First-principles data

alpha-MgSO4 was studied in PBEsol, where its volume of the conventional unit cell equals 286.0 Å³ and its number of atoms in the cell equals 24.

Within MACE-MPA-0 (machine-learned potential), ZrSe2 (C2/m, #12) is found to have a volume of the conventional unit cell (Z = 4) of 265.1 Å³.

Within PBEsol, Sn2CGe (R3m) is found to have a volume of the conventional unit cell (hexagonal axes) of 261.4 Å³ and a number of atoms in the cell of 12.

Within r²SCAN+rVV10, Ag2PbSnBr6 (R-3, #148) is found to have a volume of the conventional unit cell (hexagonal axes, Z = 3) of 929.4 Å³.

Within r²SCAN, La2Ni5Zn5 (Pmmm, #47) is found to have a volume of the conventional unit cell of 188.0 Å³ and a number of atoms in the cell of 12.

Within r²SCAN, LaPdGaN (P4/nmm, #129) is found to have a volume of the conventional unit cell (8 atoms) of 140.7 Å³.

Ba2SnTe3 (C2/m, #12) was studied in MACE-MPA-0 (machine-learned potential), where its volume of the conventional unit cell equals 485.9 Å³ and its number of atoms in the cell equals 12.

Ti6Mo2Cu3Ni (I4mm, #107) was studied in PET-OMat-S (machine-learned potential), where its volume of the conventional unit cell equals 356.7 Å³ and its number of formula units Z equals 2.

Within HSE06, Pb2Mg4SSe5 (P3m1, #156) is found to have a volume of the conventional unit cell (12 atoms) of 351.3 Å³.

SnNbSe2 (P-6m2, #187) was studied in r²SCAN, where its volume of the conventional unit cell equals 95.04 Å³ and its number of atoms in the cell equals 4.

Cs2AgF4 (Cmce, #64) was studied in vdW-DF2, where its volume of the conventional unit cell (Z = 4) equals 640.1 Å³.

Within r²SCAN, CsRbSnO3 (C2/c) is found to have a volume of the conventional unit cell of 499.0 Å³ and a number of formula units Z of 4.

InAl2As2Sb (Imm2, #44) was studied in PBEsol, where its volume of the conventional unit cell equals 316.4 Å³ and its number of atoms in the cell equals 12.

SnGeO4 (P2/c) was studied in HSE06, where its volume of the conventional unit cell equals 124.6 Å³, its number of atoms in the cell equals 12 and its volume per atom equals 10.38 Å³.

Within PBEsol, Hf8In (I4/mmm, #139) is found to have a volume of the conventional unit cell of 386.8 Å³ and a number of formula units Z of 2.

Within RPBE, Ti3Sb (Pm-3n) is found to have a volume of the conventional unit cell (8 atoms) of 147.4 Å³.

Within r²SCAN, YMg2Ag2 (I4/mmm, #139) is found to have a volume of the conventional unit cell (10 atoms) of 221.5 Å³.

CsNa2AsO4 (I-42m, #121) was studied in r²SCAN, where its volume of the conventional unit cell (Z = 2) equals 270.4 Å³.

rock-salt GaP (Fm-3m) was studied in HISS, where its volume of the conventional unit cell (8 atoms) equals 131.7 Å³.

CrMo4 (R-3m, #166) was studied in PBEsol, where its volume of the conventional unit cell (hexagonal axes) equals 218.5 Å³, its number of formula units Z equals 3 and its volume per atom equals 14.57 Å³.

Y7ScO12 (Pm, #6) was studied in r²SCAN, where its volume of the conventional unit cell equals 252.5 Å³ and its number of formula units Z equals 1.

rutile VO2 was studied in CHGNet 0.3.0 (machine-learned potential) (remark: doubtful: it relaxed to a cell whose proportions differ from the given one's by over 8%), where its volume of the conventional unit cell (Z = 2) equals 61.81 Å³.

Within r²SCAN, Zr3Cr2Mn7 (R-3m, #166) is found to have a volume of the conventional unit cell (hexagonal axes) of 579.2 Å³ and a number of formula units Z of 3.

Ba2GaAsO (P21/m, #11) was studied in r²SCAN+rVV10, where its volume of the conventional unit cell (10 atoms) equals 268.6 Å³.

Within r²SCAN, Na2Zn (I4/mmm) is found to have a volume of the conventional unit cell (6 atoms) of 161.8 Å³.

Within SevenNet-0 (machine-learned potential), GeO2 (Pna21, #33) is found to have a volume of the conventional unit cell (Z = 4) of 195.6 Å³.

Within PET-OMat-S (machine-learned potential), chalcopyrite CuAlS2 (I-42d, #122) is found to have a volume of the conventional unit cell (Z = 4) of 299.3 Å³.

Within r²SCAN, NdOs4B4 (P42/n, #86) is found to have a volume of the conventional unit cell (Z = 2) of 229.9 Å³.

SrLaCuS3 (Cmcm) was studied in r²SCAN, where its volume of the conventional unit cell equals 571.1 Å³ and its number of formula units Z equals 4.

triclinic CaGe2O5 was studied in PBEsol, where its volume of the conventional unit cell equals 182.1 Å³, its number of formula units Z equals 2 and its volume per atom equals 11.38 Å³.

Lu2Zr2S7 (Fd-3m) was studied in r²SCAN, where its volume of the conventional unit cell equals 2025 Å³ and its number of formula units Z equals 8.

Within PET-MAD-S 1.6 (machine-learned potential), Ge6SiC (P3m1, #156) is found to have a volume of the conventional unit cell of 157.6 Å³ and a number of formula units Z of 1.